1. HfSiC2 in Pmc21, -3.6% biaxial strain in the (001) plane: BLYP volume per atom 13.1 A^3/atom
2. orthorhombic Pb1 S4 Sc2 in Pnma, #62: r²SCAN E_above_hull 0.0 meV/atom, cohesive energy Ec 5.01 eV per atom, crystal density 4.65 g/cm³, SOC-corrected formation energy -1.724 eV per atom [measured: Pb1 S4 Sc2 (orthorhombic): density 4.711 g/cm³ (X-ray density)]